VRh in Pmma, on the lattice of TaRh
functional: HSEsol
computed band gap: 0.00 eV

HgBeS2 in Cm
functional: r2SCAN
bulk/shear modulus ratio: 2.24
P-wave velocity VP: 4.49 km s⁻¹
transverse acoustic velocity: 2.37 km s⁻¹
average sound velocity: 2.65 km s⁻¹
Debye characteristic temperature: 294 K
minimal lattice thermal conductivity (k_min): 0.71 W m-1 K-1

Ni5CuB2 in Immm
functional: r2SCAN
plasma frequency: 4.28 eV
rms band velocity at the Fermi level: 4.15 ×10⁵ m/s
product of electrical resistivity ρ and carrier mean free path λ: 11.6 ×10⁻¹⁶ Ω m²
lowest Drude plasma frequency: 3.82 eV
highest plasma frequency ωp in any direction: 4.83 eV
resistivity scaling figure of merit ρλ for the best axis: 9.22 ×10⁻¹⁶ Ω m²

LiCo5Al6 in Cmmm
functional: r2SCAN
width of the hyperbolic region: 0.00 eV
average imaginary part of the interband relative permittivity (800–2500 nm): 25